Simulation summary

1. C7H4N3OTl (space group P21/c): r²SCAN+rVV10 average partial charge on thallium by Bader partitioning 0.79 e, average partial charge on carbon by Bader partitioning 0.38 e, average partial charge on oxygen by Bader partitioning -0.69 e, average partial charge on nitrogen by Bader partitioning -1.03 e, average partial charge on hydrogen by Bader partitioning 0.09 e
2. Zr2PS (space group R3m): r²SCAN average partial charge on zirconium by Bader partitioning 1.63 e, average partial charge on phosphorus by Bader partitioning -1.84 e, average partial charge on sulfur by Bader partitioning -1.43 e
3. hexagonal Mg$_4$Ir$_2$SnGe (space group P-6m2): r²SCAN average partial charge on magnesium by Bader partitioning 1.55 e, average partial charge on iridium by Bader partitioning -2.94 e, average partial charge on tin by Bader partitioning -0.02 e, average partial charge on germanium by Bader partitioning -0.31 e
4. trigonal ZrVAt$_6$ (space group P-31m): r²SCAN+rVV10 average partial charge on zirconium by Bader partitioning 1.84 e, average partial charge on vanadium by Bader partitioning 1.11 e, average partial charge on astatine by Bader partitioning -0.49 e
5. cubic NpNi$_4$Hg (space group F-43m): r²SCAN average partial charge on neptunium by Bader partitioning 1.40 e, average partial charge on nickel by Bader partitioning -0.27 e, average partial charge on mercury by Bader partitioning -0.32 e
6. orthorhombic MnCoAlSi (space group Pmmm): r²SCAN average partial charge on manganese by Bader partitioning -0.81 e, average partial charge on cobalt by Bader partitioning -1.20 e, average partial charge on aluminum by Bader partitioning 2.12 e, average partial charge on silicon by Bader partitioning -0.11 e
7. LiGaO2 (space group Pna21): r²SCAN average partial charge on lithium by Bader partitioning 0.90 e, average partial charge on gallium by Bader partitioning 1.91 e, average partial charge on oxygen by Bader partitioning -1.40 e
8. Pd4BiAs (space group C2/c): r²SCAN average partial charge on palladium by Bader partitioning -0.17 e, average partial charge on bismuth by Bader partitioning 0.52 e, average partial charge on arsenic by Bader partitioning 0.16 e
9. rhombohedral LaScS$_2$ (space group R3m): r²SCAN average partial charge on lanthanum by Bader partitioning 1.29 e, average partial charge on scandium by Bader partitioning 1.70 e, average partial charge on sulfur by Bader partitioning -1.50 e
10. orthorhombic Y$_3$Ir$_3$Si$_2$ (space group Pnma): r²SCAN average partial charge on yttrium by Bader partitioning 1.71 e, average partial charge on iridium by Bader partitioning -2.08 e, average partial charge on silicon by Bader partitioning 0.55 e
11. rhombohedral FePt$_2$Ag (space group R-3m): r²SCAN average partial charge on iron by Bader partitioning 0.71 e, average partial charge on platinum by Bader partitioning -0.43 e, average partial charge on silver by Bader partitioning 0.15 e
12. orthorhombic Ba$_2$PdCuSn$_4$ (space group Amm2): r²SCAN average partial charge on barium by Bader partitioning 1.25 e, average partial charge on palladium by Bader partitioning -0.88 e, average partial charge on copper by Bader partitioning -0.40 e, average partial charge on tin by Bader partitioning -0.31 e
13. triclinic AuSbF$_6$ (space group P-1): r²SCAN average partial charge on gold by Bader partitioning 0.75 e, average partial charge on antimony by Bader partitioning 3.39 e, average partial charge on fluorine by Bader partitioning -0.69 e
14. monoclinic Fe$_2$Ni$_5$Rh$_5$ (space group C2/m): r²SCAN average partial charge on iron by Bader partitioning 0.61 e, average partial charge on nickel by Bader partitioning 0.09 e, average partial charge on rhodium by Bader partitioning -0.34 e
15. monoclinic Tl$_3$Mn$_2$ScTe$_6$ (space group C2/m): r²SCAN+rVV10 average partial charge on thallium by Bader partitioning 0.45 e, average partial charge on manganese by Bader partitioning 0.98 e, average partial charge on scandium by Bader partitioning 1.68 e, average partial charge on tellurium by Bader partitioning -0.83 e
16. triclinic PdRuF$_5$ (space group P-1): r²SCAN average partial charge on palladium by Bader partitioning 1.16 e, average partial charge on ruthenium by Bader partitioning 1.99 e, average partial charge on fluorine by Bader partitioning -0.63 e
17. orthorhombic Y$_2$Ir$_2$ZnAl (space group Ibam): r²SCAN average partial charge on yttrium by Bader partitioning 1.70 e, average partial charge on iridium by Bader partitioning -2.68 e, average partial charge on zinc by Bader partitioning 0.14 e, average partial charge on aluminum by Bader partitioning 1.83 e
18. rock-salt thorium monocarbide (space group Fm-3m): r²SCAN average partial charge on thorium by Bader partitioning 2.03 e, average partial charge on carbon by Bader partitioning -2.03 e
19. orthorhombic Ca$_2$SiN$_2$ (space group Cmce): r²SCAN average partial charge on calcium by Bader partitioning 1.46 e, average partial charge on silicon by Bader partitioning 1.43 e, average partial charge on nitrogen by Bader partitioning -2.17 e
20. triclinic C$_3$H$_7$N$_5$O$_6$ (space group P-1): r²SCAN+rVV10 average partial charge on carbon by Bader partitioning 1.56 e, average partial charge on hydrogen by Bader partitioning 0.59 e, average partial charge on oxygen by Bader partitioning -0.91 e, average partial charge on nitrogen by Bader partitioning -0.67 e
21. tetragonal Nb$_4$Mn$_5$Al (space group P4/mmm): r²SCAN average partial charge on niobium by Bader partitioning 0.65 e, average partial charge on manganese by Bader partitioning -0.58 e, average partial charge on aluminum by Bader partitioning 0.32 e
22. triclinic Eu$_2$(HPO$_3$)$_3$ (space group P-1): r²SCAN average partial charge on europium by Bader partitioning 2.25 e, average partial charge on hydrogen by Bader partitioning -0.58 e, average partial charge on phosphorus by Bader partitioning 3.67 e, average partial charge on oxygen by Bader partitioning -1.53 e
23. Ba11InAs9 (space group Iba2): r²SCAN+rVV10 average partial charge on barium by Bader partitioning 1.27 e, average partial charge on indium by Bader partitioning 0.44 e, average partial charge on arsenic by Bader partitioning -1.60 e
24. orthorhombic ScCoSi$_2$ (space group Pnma): r²SCAN average partial charge on scandium by Bader partitioning 1.52 e, average partial charge on cobalt by Bader partitioning -0.76 e, average partial charge on silicon by Bader partitioning -0.38 e
25. tetragonal Sr$_2$Ga$_3$Al$_5$ (space group P-4m2): r²SCAN average partial charge on strontium by Bader partitioning 1.35 e, average partial charge on gallium by Bader partitioning -1.03 e, average partial charge on aluminum by Bader partitioning 0.08 e
26. monoclinic Ti$_3$Mn$_8$In (space group Cm): r²SCAN average partial charge on titanium by Bader partitioning 1.15 e, average partial charge on manganese by Bader partitioning -0.40 e, average partial charge on indium by Bader partitioning -0.23 e
27. V2WIr3 (space group P4/mmm): r²SCAN average partial charge on vanadium by Bader partitioning 1.18 e, average partial charge on tungsten by Bader partitioning 0.92 e, average partial charge on iridium by Bader partitioning -1.09 e
28. trigonal Ba$_3$Zn$_3$(TeO$_6$)(PO$_4$)$_2$ (space group P321): r²SCAN average partial charge on barium by Bader partitioning 1.67 e, average partial charge on zinc by Bader partitioning 1.36 e, average partial charge on phosphorus by Bader partitioning 3.86 e, average partial charge on tellurium by Bader partitioning 3.43 e, average partial charge on oxygen by Bader partitioning -1.45 e
29. tetragonal Sr$_2$Pd$_3$GaSi$_4$ (space group P-4m2): r²SCAN average partial charge on strontium by Bader partitioning 1.37 e, average partial charge on palladium by Bader partitioning -1.01 e, average partial charge on gallium by Bader partitioning 0.10 e, average partial charge on silicon by Bader partitioning 0.05 e
30. trigonal CsCaInCl$_6$ (space group P312): r²SCAN+rVV10 average partial charge on cesium by Bader partitioning 0.90 e, average partial charge on calcium by Bader partitioning 1.60 e, average partial charge on indium by Bader partitioning 1.76 e, average partial charge on chlorine by Bader partitioning -0.71 e
31. orthorhombic Fe$_3$Ni$_2$Pd$_3$ (space group Pmmm): r²SCAN average partial charge on iron by Bader partitioning 0.56 e, average partial charge on nickel by Bader partitioning -0.03 e, average partial charge on palladium by Bader partitioning -0.54 e
32. Fr2MgSe2 (space group Ibam): r²SCAN+rVV10 average partial charge on francium by Bader partitioning 0.77 e, average partial charge on magnesium by Bader partitioning 1.63 e, average partial charge on selenium by Bader partitioning -1.59 e